Simulation summary

Ag5Cr (No. 65)
functional: MACE-MPA-0 (machine-learned potential)
volume of the unit cell (Z = 2): 214.0 Å³
volume per atom: 17.83 Å³

ordered InTe0.25Se0.5S0.25 (No. 156)
functional: PBE+D3(BJ)
volume of the unit cell: 241.2 Å³
number of atoms in the cell: 8

AuGe6Pt5Ti5Y (No. 25)
functional: DFT-PBEsol
volume of the conventional unit cell (18 atoms): 325.3 Å³

LaNiO4Sr (No. 63)
functional: PET-OMAD-S (machine-learned potential)
unit cell volume: 357.5 Å³
number of formula units Z: 4

Bi6O13Sr4 (No. 38)
functional: hybrid DFT (HSE06)
conventional cell volume (Z = 2): 835.4 Å³
volume per atom: 18.16 Å³

thallium arsenic selenide (No. 160)
functional: MACE-MPA-0 (machine-learned potential)
unit cell volume (hexagonal axes, 21 atoms): 666.7 Å³
volume per atom: 31.75 Å³

Ba3O8Ta2 (No. 88)
functional: DFT (r2SCAN)
unit cell volume: 1657 Å³
number of formula units Z: 8

ordered Ba0.5Sr0.5Si2 (No. 10)
functional: DFT-PBEsol
cell volume: 142.3 Å³
number of atoms in the cell: 6

B4MoSc (No. 65)
functional: DFT (r2SCAN)
unit cell volume: 236.9 Å³
number of formula units Z: 4
volume per atom: 9.870 Å³

BSe (P-3m1)
functional: rev-vdW-DF2
unit cell volume: 65.92 Å³
number of formula units Z: 2

BiGdO3 (No. 40)
functional: DFT (r2SCAN)
cell volume (Z = 16): 1455 Å³

sulfurous anhydride (No. 1)
functional: DFT (LDA)
volume of the conventional unit cell: 80.11 Å³
number of formula units Z: 2

NbSnTi (No. 63)
functional: DFT (r2SCAN)
unit-cell volume (12 atoms): 224.2 Å³

N2NbTi (No. 156)
functional: PET-MAD-S 1.6 (machine-learned potential)
cell volume (4 atoms): 49.96 Å³

fluorite-type niobium dihydride (No. 225)
functional: DFT (r2SCAN)
volume of the unit cell: 93.96 Å³
number of formula units Z: 4

CdCl2OPb (No. 14)
functional: SevenNet-0 (machine-learned potential)
cell volume (20 atoms): 485.7 Å³
volume per atom: 24.28 Å³

C2MoTi (No. 160)
functional: BLYP
cell volume (hexagonal axes): 128.7 Å³
number of atoms in the cell: 12
volume per atom: 10.72 Å³

BiEuSn (No. 141)
functional: r2SCAN+rVV10
volume of the unit cell (24 atoms): 696.7 Å³
volume per atom: 29.03 Å³

Eu5Pd2 (No. 15)
functional: DFT-PBEsol
volume of the conventional unit cell: 825.2 Å³
number of atoms in the cell: 28

Pt8V (No. 139)
functional: MEAM (force field)
unit cell volume (Z = 2): 267.0 Å³

Heusler AlCu2Zr
functional: DFT (r2SCAN)
unit cell volume (Z = 4): 238.4 Å³
volume per atom: 14.90 Å³

ordered Sr0.8Ca0.2Te (No. 139)
functional: r2SCAN+SOC
unit-cell volume: 734.2 Å³
number of atoms in the cell: 20

Cl8CuSbSn2 (No. 99)
functional: DFT (LDA)
cell volume V (Z = 1): 296.9 Å³

Nb3Ta3Ti (No. 11)
functional: DFT (r2SCAN)
cell volume V: 250.5 Å³
number of formula units Z: 2
volume per atom: 17.89 Å³

Cu2LiSc4Zn (No. 166)
functional: DFT-PBEsol
unit cell volume (hexagonal axes, Z = 3): 420.5 Å³

Co3Pb2 (R-3m)
functional: EAM (force field)
remark: doubtful: it relaxed to a cell whose proportions differ from the given one's by over 8%
cell volume V (hexagonal axes): 548.1 Å³
number of formula units Z: 6

BrF2GaO6Pb2Se2 (No. 4)
functional: DFT (r2SCAN)
unit cell volume (Z = 2): 454.2 Å³

ScNi4Ge2 (P42/mnm)
functional: DFT (r2SCAN)
unit-cell volume (Z = 2): 184.7 Å³
volume per atom: 13.19 Å³

BeMnNi (No. 194)
functional: DFT (r2SCAN)
unit cell volume: 62.88 Å³
number of atoms in the cell: 6

ordered Sr0.5Ca0.5I0.25Br1.75 (No. 8)
functional: HSE06+D3(BJ)
unit cell volume (24 atoms): 823.2 Å³

LaMoN3 (Cmcm)
functional: AM05
cell volume: 296.9 Å³
number of formula units Z: 4

As4Co2MoV (No. 187)
functional: DFT (LDA)
volume of the conventional unit cell: 112.4 Å³
number of formula units Z: 1